Simulation summary

DFT (r2SCAN) predicts that Mg3MnN3 (P63/mmc) has a volume of the conventional unit cell of 175.1 Å³ and a number of atoms in the cell of 14.
SevenNet-l3i5 (machine-learned potential) predicts that Nb$_{3}$VAs$_{4}$Te$_{4}$ (C2) has a cell volume of 500.0 Å³ and a number of atoms in the cell of 24.
DFT-PBEsol predicts that ordered W$_{0.5}$Mo$_{0.5}$ (C2/m) has a cell volume (16 atoms) of 248.2 Å³.
PW91 predicts that zinc-blende AlP (F-43m) has a unit cell volume of 169.8 Å³ and a number of formula units Z of 4.